First-principles data

With full matrix elements in PBEsol, on HSE06's bands, we obtain for ordered AgIn0.5Al0.5O2 (space group P-3m1) a μ_h from full matrix elements of 11 cm2/V·s.